Calculated properties

r²SCAN+rVV10 run on Ag8MoSb7S8 [No. 1] (remark: the magnetic order is undecided) finished: magnetic moment = 0.05 μB per atom
DFT (PBEsol) run on In2Ga4P3Sb3 [P3m1], on the lattice of In2Ga4As3Sb3 finished: lowest optical phonon at the zone centre (negative if imaginary) = 30.32 cm⁻¹
r²SCAN+rVV10 run on C11H13ClN2O5S [No. 2] finished: nearest neighbours (C–H) = 1.08 Å, nearest neighbours (O–N) = 1.22 Å, nearest neighbours (C–C) = 1.38 Å, nearest neighbours (C–O) = 1.41 Å, nearest neighbours (O–S) = 1.44 Å, nearest neighbours (C–N) = 1.46 Å
r2SCAN meta-GGA run on Re8RuOs [No. 6] finished: shear modulus = 202 GPa, Young's modulus = 515 GPa
r2SCAN meta-GGA run on YScAl [No. 107] finished: formation energy = -0.27 eV per atom
HSE06+BSE run on Mg5ZnO6 [No. 10] finished: binding energy of the lowest direct exciton = 0.672 eV, refractive index at 589 nm with excitons = 1.797
HSE06 hybrid DFT run on chalcopyrite zinc tin nitride finished: theoretical smallest direct gap = 1.175 eV
r²SCAN+rVV10 run on La3AuN [No. 46] finished: unscreened plasma energy of free electrons = 3.03 eV, least unscreened plasma energy over polarisations = 2.90 eV, lowest plasmon = 11.62 eV, plasmonic quality −ε1/ε2 at 633 nm = 0.11, sunlight absorbed by an opaque piece = 47 %, daylight through a 10 nm film = 35 %
r2SCAN meta-GGA run on Sc5RuPd4 [P4/mmm] finished: lattice constant a = 3.261 Å, lattice constant c = 16.47 Å, density = 7.123 g/cm³, mean distance to the nearest neighbour = 2.816 Å, shortest distance between two atoms = 2.766 Å
r²SCAN with spin–orbit coupling run on Nb2FeIr5 [No. 38] finished: magnetic anisotropy constant = 0.94 MJ/m³, magnetic anisotropy energy = 0.69 meV per magnetic atom
r2SCAN meta-GGA run on Ag2SbAsS4 [Imma] finished: states at the Fermi level = 0.027 per eV per atom
r2SCAN meta-GGA run on Ba2Ag3Ga5 [No. 115] finished: reflectance (450 nm) = 57 %, reflectance (550 nm) = 59 %, reflectance (633 nm) = 61 %, reflectance (650 nm) = 61 %
r2SCAN meta-GGA run on ordered Ga0.25Al0.25In0.5N [No. 7] finished: highest zone-centre vibration of the computed cell = 707.1 cm⁻¹, energy of mixing from GaAl3N4 and GaIn3N4 in the Pmn21 structure = 5.009 meV/atom
r²SCAN+rVV10 run on SbBO3 [No. 2] finished: shear modulus = 22.1 GPa, Young's modulus = 53.7 GPa, Poisson ratio = 0.21, density = 4.62 g/cm³, hydrostatic bulk modulus = 27.2 GPa, universal anisotropy index = 4.2
r²SCAN+U shifted to the HSE06 gap run on Ca2ZrVO6 [No. 12] finished: refractive index at long wavelengths = 2.11, electronic permittivity = 4.47, refractive index at 589 nm = 2.18, birefringence at long wavelengths = 0.088, birefringence at 589 nm = 0.103, onset of direct absorption at 1 per μm = 2.97 eV
r2SCAN meta-GGA run on tungsten aluminum boride MAB phase finished: mean on site force constant (W) = 332 N/m, mean on site force constant (Al) = 183 N/m, mean on site force constant (B) = 219 N/m
r2SCAN meta-GGA run on Ca2Ir [C2/m] finished: volume = 25.9 Å³ per atom
DFT (PBEsol) run on Co3Al4 [No. 139], +1.5% biaxial strain parallel to (001) finished: strain normal to the (001) plane = -1.674 %
r2SCAN meta-GGA run on ordered CaIrIn1.5Al0.5 [No. 8] finished: formation energy = -0.60 eV per atom
r²SCAN+rVV10 run on Sm3RuGa3 [No. 63] finished: shear modulus = 43 GPa, Young's modulus = 109 GPa
HSE06 hybrid DFT run on Fe6GaTl [No. 123], -1.5% biaxial strain parallel to (001) finished: theoretical band gap = 0.00 eV
r2SCAN meta-GGA run on Nb3Te4S2 [No. 12] finished: formation energy = -0.76 eV per atom
r2SCAN meta-GGA run on CaScFe2Si2C [No. 8] finished: bulk modulus = 96 GPa
r²SCAN+rVV10 run on MgGaAlSe4 [I-4] finished: electron mass (in the ab plane) = 0.24 m_e, electron mass (along c) = 0.31 m_e